Computed values

Formula & Space group & System & Method & Result & measured \\
\hline
BaCuP & P6_3/mmc & - & GGA-PBEsol & frequency of the lowest Γ-point optical mode (negative values denote imaginary frequencies) 72.38 cm-1; mean linear thermal expansivity at 300 K 13.27 ppm/°C; macroscopic Grüneisen parameter at 300 K 1.505; constant-pressure heat capacity at 300 K 72.75 J/(mol K); S_298.15 110.25 J/(mol K) & - \\
Sc4BiSb2 & I-42d & - & r2SCAN meta-GGA & energy above the convex hull 32 meV per atom; crystal binding energy relative to isolated atoms 4.28 eV/atom; total DOS at the Fermi energy 0.34 per eV per atom; Sommerfeld parameter γ from the bare DOS at EF 5.60 mJ/(mol K²); ρ_calc 6.20 g/cc; ΔEf with SOC -0.918 eV/atom & - \\
CaMoO4 & I4_1/amd & - & r2SCAN meta-GGA & mean linear thermal expansivity at 300 K 7.239 ppm/°C; macroscopic Grüneisen parameter at 300 K 0.826; constant-pressure heat capacity at 300 K 114.24 J/(mol K); S_298.15 132.30 J/(mol K) & CaMoO4 (I41/a): Grüneisen parameter 0.884 (293 K, Hill average from single-crystal elastic constants), heat capacity 114.3 J/(mol K) (single crystal, 298 K), standard entropy 29.3 cal/(mol K) (298 K); CaMoO4 (scheelite, I41/a): linear thermal expansion coefficient 15.9 10⁻⁶/K (polycrystal, 298 to 1123 K, dilatometry) \\
CaRhAuSi2 & I-4m2 & - & r2SCAN meta-GGA & energy above the convex hull 100 meV per atom; crystal binding energy relative to isolated atoms 4.74 eV/atom; total DOS at the Fermi energy 0.57 per eV per atom; Sommerfeld parameter γ from the bare DOS at EF 6.70 mJ/(mol K²); ρ_calc 7.49 g/cc; ΔEf with SOC -0.700 eV/atom & - \\
HfTiBi & Pnma & - & r2SCAN meta-GGA & energy above the convex hull 28 meV per atom; crystal binding energy relative to isolated atoms 4.64 eV/atom; total DOS at the Fermi energy 0.54 per eV per atom; Sommerfeld parameter γ from the bare DOS at EF 3.81 mJ/(mol K²); ρ_calc 11.21 g/cc; ΔEf with SOC -0.170 eV/atom & - \\
HfNbZn2 & P4/mmm & - & r2SCAN meta-GGA & energy above the convex hull 52 meV per atom; crystal binding energy relative to isolated atoms 4.10 eV/atom; total DOS at the Fermi energy 0.51 per eV per atom; Sommerfeld parameter γ from the bare DOS at EF 4.84 mJ/(mol K²); ρ_calc 9.97 g/cc; ΔEf with SOC -0.166 eV/atom & - \\
BaAg2Te2 & I4/mmm & - & PET-OMAD-S (machine-learned potential) & S_298.15 258.95 J/(mol K) & - \\
Pd2PtCu5 & I4/mmm & - & r2SCAN meta-GGA & energy above the convex hull 10 meV per atom; crystal binding energy relative to isolated atoms 4.30 eV/atom; total DOS at the Fermi energy 0.34 per eV per atom; Sommerfeld parameter γ from the bare DOS at EF 6.40 mJ/(mol K²); ρ_calc 11.68 g/cc; ΔEf with SOC -0.125 eV/atom & - \\
Fe2Ru9Cu & P4/mmm & (001)-plane biaxial strain: -1.5% & PBEsol+DMFT & Sommerfeld parameter γ 44.09 mJ/(mol K²) & - \\
La2SeSF2 & P4mm & - & r2SCAN meta-GGA & constant-volume heat capacity at 50 K 37.2 J/(mol K); constant-volume heat capacity at 100 K 89.4 J/(mol K); constant-volume heat capacity at 200 K 129.0 J/(mol K); constant-volume heat capacity at 298 K 139.8 J/(mol K); constant-volume heat capacity at 600 K 147.0 J/(mol K); constant-volume heat capacity at 1000 K 148.8 J/(mol K) & - \\
Zr7Te & Fm-3m & - & r2SCAN meta-GGA & energy above the convex hull 108 meV per atom; crystal binding energy relative to isolated atoms 5.44 eV/atom; total DOS at the Fermi energy 0.98 per eV per atom; Sommerfeld parameter γ from the bare DOS at EF 18.48 mJ/(mol K²); ρ_calc 7.03 g/cc; ΔEf with SOC -0.178 eV/atom & - \\
SrRh6SiBi3 & P-6m2 & - & r2SCAN meta-GGA & energy above the convex hull 34 meV per atom; crystal binding energy relative to isolated atoms 4.60 eV/atom; total DOS at the Fermi energy 0.34 per eV per atom; Sommerfeld parameter γ from the bare DOS at EF 8.9 mJ/(mol K²); ρ_calc 11.09 g/cc; ΔEf with SOC -0.388 eV/atom & - \\